According to DFT (PBEsol), RbMgIrCl6 (P312) has an elastic Debye temperature θ_D of 178.7 K. At the r2SCAN+U level, Ba4 Gd1 Mn3 O12 (No. 166) shows an E_form of -2.69 eV/atom. According to hybrid DFT (HSE06), Cu1 Ga2 Pd1 (No. 123) (remark: doubtful: it includes the strain energy of another functional's geometry) has an E_form of -0.40 eV/atom. According to DFT (r2SCAN), Nb1 Si1 Ta1 (No. 139) has a lattice parameter a of 3.754 Å, a length of lattice vector c of 14.20 Å, a density ρ of 10.02 g/cm³, a mean NN distance of 2.630 Å and an average bond length from Ta to its 8 closest atoms of 2.685 Å. At the r2SCAN+rVV10 level, Bi2 Pd5 (No. 12) shows a density ρ of 12.69 g/cm³, an energy above the lowest-energy combination of other phases of -8 meV/atom, a cohesive energy of 4.18 eV/atom and an electronic density of states at the Fermi level N(E_F) of 0.39 per eV per atom. At the MACE-MPA-0 (machine-learned potential) level, Al5 Ni4 (No. 2) shows an E_form of -0.52 eV/atom. At the r2SCAN+U+rVV10 level, Cr1 Mn5 O12 (No. 12) shows a Curie point of 121 K, a magnetic ordering temperature in the mean-field approximation of 242 K, an asymptotic Curie temperature of 185 K, a magnon band width of 87 meV, a spin-wave stiffness constant D of 36 meV Å² and an exchange stiffness of 1.3 pJ/m. According to DFT (r2SCAN), double perovskite Sr2DyNbO6 (for T = 300 K) has a phonon thermal conductivity of 2.8 W m⁻¹ K⁻¹, an isotope-pure lattice thermal conductivity (LTC) of 2.8 W m⁻¹ K⁻¹, a phonon thermal conductivity κ_ph in grains of size 100 nm of 2.2 W m⁻¹ K⁻¹, a thermal diffusivity of the lattice of 1.1 mm²/s, a volumetric heat capacity at constant volume of 2.42 MJ/(m³ K) and a heat-capacity-weighted anharmonic phonon linewidth as a percentage of frequency of 3.5. At the Stillinger-Weber (force field) level, ordered Cd0.75Zn0.25S0.75Te0.25 (No. 156) (+2% axial strain in the [11-20] direction) shows a V/N of 25.6 Å3/atom. At the r2SCAN+U level, Co1 F6 Mg1 Sr1 (No. 163) shows a magnetic moment of 0.33 Bohr magnetons per atom. According to DFT (r2SCAN), O4 Tc1 Zr1 (No. 13) has a magnetic moment of 0.00 Bohr magnetons per atom. At the r2SCAN+rVV10 level, Cr1 Ge1 S3 (No. 11) shows a calculated VBM–CBM gap of 0.25 eV.